DFT results

- triclinic Ca2Be2ZrN4 (P-1, #2): DFT-r2SCAN density 3.91 g/cm³, cohesive energy 5.51 eV/atom
- AlBAs2 (P-4m2): DFT-PBEsol density 4.318 g/cm³, mean distance to the nearest neighbour 2.216 Å, mean distance from Al to its 4 nearest neighbours 2.406 Å, mean distance from B to its 4 nearest neighbours 2.152 Å
- MgIn2Te4 (I-42m): r²SCAN+rVV10 density 5.17 g/cm³, energy above competing phases -13 meV/atom, cohesive energy 3.05 eV/atom; vs experiment: density = 5.39 g/cm³ (β-Cu2HgI4 type)
- rhombohedral NiRhO3 (R-3, #148): r²SCAN+U density 6.88 g/cm³, energy above competing phases 78 meV/atom, states at Fermi level 0.59 per eV per atom
- triclinic Bi(BF4)F2 (P1, #1): DFT-r2SCAN density 5.26 g/cm³, energy above competing phases 12 meV/atom, cohesive energy 4.53 eV/atom
- rhombohedral LiBiI (R-3m, #166): r²SCAN+rVV10 density 5.56 g/cm³, energy above competing phases 70 meV/atom, cohesive energy 2.70 eV/atom
- trigonal SrZn2Sb2 (P-3m1, #164): DFT-r2SCAN density 5.63 g/cm³, energy above competing phases -42 meV/atom, cohesive energy 2.57 eV/atom, states at Fermi level 0.01 per eV per atom
- monoclinic Na2AlCrO4 (P2/m, #10): r²SCAN+U density 4.01 g/cm³, energy above competing phases 18 meV/atom
- rhombohedral Mg2Ni3GaO8 (R3m, #160): DFT-r2SCAN density 5.09 g/cm³, cohesive energy 4.87 eV/atom
- orthorhombic MnRhIr2O5F3 (Pmn21, #31): r²SCAN+U density 8.30 g/cm³, energy above competing phases 24 meV/atom, states at Fermi level 0.27 per eV per atom
- orthorhombic Ti3CO (Imm2, #44): DFT-r2SCAN density 4.88 g/cm³, cohesive energy 6.50 eV/atom, states at Fermi level 0.457 per eV per atom
- triclinic K3Gd2Cu2Mo4O20 (P1, #1): DFT-r2SCAN density 4.34 g/cm³, energy above competing phases 66 meV/atom, cohesive energy 5.33 eV/atom, states at Fermi level 0.13 per eV per atom
- cubic IrGaSn (F-43m, #216): DFT-PBEsol density 11.02 g/cm³, states at Fermi level 0.57 per eV per atom
- tetragonal HfTiCN (P4/mmm, #123): DFT-PBEsol density 9.730 g/cm³, mean distance to the nearest neighbour 2.201 Å, lattice constant a 3.113 Å, lattice constant c 4.445 Å, mean distance from the Ti site to its 6 nearest neighbours 2.208 Å
- tetragonal CrVO5 (P4/n, #85): r²SCAN+U density 3.44 g/cm³
- trigonal LiRh4S8 (P-3m1, #164): DFT-r2SCAN density 5.02 g/cm³, energy above competing phases 110 meV/atom, cohesive energy 4.20 eV/atom, states at Fermi level 0.40 per eV per atom
- trigonal U(BO3)2 (P-3m1, #164): r²SCAN+rVV10 density 4.75 g/cm³, energy above competing phases 157 meV/atom, cohesive energy 6.70 eV/atom; vs experiment: U(BO3)2 (C2/c): density = 5.1 g/cm³ (calculated from X-ray cell, X-ray diffraction)
- monoclinic Tl3PS6 (C2, #5): DFT-r2SCAN density 5.02 g/cm³, cohesive energy 3.08 eV/atom
- tetragonal LaCuSn2 (P4/nmm, #129): DFT-r2SCAN density 7.18 g/cm³, energy above competing phases 102 meV/atom, cohesive energy 4.08 eV/atom, states at Fermi level 0.60 per eV per atom
- TlCdI3 (R3c): r²SCAN+rVV10 density 5.98 g/cm³, energy above competing phases 72 meV/atom, cohesive energy 2.26 eV/atom
- tetragonal Yb2ThS4 (I-42d, #122): DFT-r2SCAN density 7.79 g/cm³, energy above competing phases 50 meV/atom, cohesive energy 5.46 eV/atom
- rhombohedral SrGa2ThO6 (R3, #146): DFT-r2SCAN density 7.89 g/cm³, energy above competing phases 105 meV/atom, cohesive energy 5.92 eV/atom
- trigonal CaMg2InN3 (P3m1, #156): DFT-r2SCAN density 4.23 g/cm³, energy above competing phases 4 meV/atom, cohesive energy 3.92 eV/atom
- orthorhombic Cs2NiAs2 (Cmcm, #63): DFT-r2SCAN density 4.87 g/cm³, energy above competing phases -44 meV/atom, cohesive energy 2.90 eV/atom